Task: estimate the r²SCAN result for Cs2KYBr6 (cesium potassium yttrium bromide) (space group No. 123) (ordering with P4/mmm symmetry, 67% of pairs unlike).
Answer: total energy with respect to the Fm-3m-ordered phase 46.83 meV/atom